According to r2SCAN+rVV10 with HSE06 band edges, the trigonal erbium oxyselenide (01-11)/tetragonal CsAgO(110) interface (remark: 4f levels left out) has a valence offset (film less substrate) of 1.43 eV and a conduction offset (film less substrate) of 1.67 eV.
At the r2SCAN+rVV10 with HSE06 band edges level, P42/nmc HfO2(100) on F-43m SiC(110) shows a valence offset (film less substrate) of -3.21 eV and a conduction offset (film less substrate) of 0.873 eV. When the interface of HfO2 with SiC (4H) is measured, the conduction band offset is 1.1 eV (HfO2's edge is the higher). When the interface of SiC with HfO2 (amorphous) is measured, the valence band offset is 1.74 eV (in size, film, approximate).
At the r2SCAN+rVV10 with HSE06 band edges level, the tetragonal copper gallium sulfide (110)/cubic silicon(110) interface shows a valence offset (film less substrate) of -0.696 eV and a conduction offset (film less substrate) of 0.372 eV.
According to r2SCAN+rVV10 with HSE06 band edges, the orthorhombic bismuth vanadate (010)/trigonal lanthanum oxide (01-11) interface has a valence offset (film less substrate) of -0.65 eV and a conduction offset (film less substrate) of -2.38 eV.
According to r2SCAN+rVV10 with HSE06 band edges, the loellingite iron diarsenide (101)/cubic silicon(100) interface has a valence offset (film less substrate) of -0.282 eV and a conduction offset (film less substrate) of -0.0739 eV.
According to r2SCAN+rVV10 with HSE06 band edges, the trigonal titanium disulfide (0001)/hexagonal scandium oxysulfide (0001) interface has a valence offset (film less substrate) of -0.213 eV and a conduction offset (film less substrate) of -2.84 eV.
According to r2SCAN+rVV10 with HSE06 band edges, the cubic copper(I) iodide (110)/orthorhombic phosphorus pentoxide (100) interface has a valence offset (film less substrate) of 5.36 eV and a conduction offset (film less substrate) of 0.311 eV.
According to r2SCAN+rVV10 with HSE06 band edges, I4/mmm CaO2(001) on Pbcm TlF(100) has a valence offset (film less substrate) of -0.52 eV and a conduction offset (film less substrate) of 1.09 eV.
According to r2SCAN+rVV10 with dielectric-dependent hybrid r2SCAN band edges, the tetragonal copper indium sulfide (110)/tetragonal copper gallium diselenide (110) interface has a valence offset (film less substrate) of -0.22 eV.
At the r2SCAN+rVV10 with dielectric-dependent hybrid r2SCAN band edges level, the tetragonal InGaSb2(112) [zincblende (110)]/tetragonal CdZnTe2(100) [zincblende (110)] interface, coincidence cell 3 (remark: not checked against measurements) shows a valence offset (film less substrate) of 0.92 eV and a conduction offset (film less substrate) of -0.83 eV.
At the r2SCAN+rVV10 with HSE06 band edges level, the anti-K2NiF4-type Ca4P2O(001)/silica(001) (P4_12_12) interface shows a valence offset (film less substrate) of 4.62 eV and a conduction offset (film less substrate) of -0.905 eV.
According to r2SCAN+rVV10 with HSE06 band edges, the tetragonal lanthanum oxyfluoride (101)/indium monoselenide (0001) (P-6m2) interface has a valence offset (film less substrate) of -0.97 eV and a conduction offset (film less substrate) of 4.32 eV.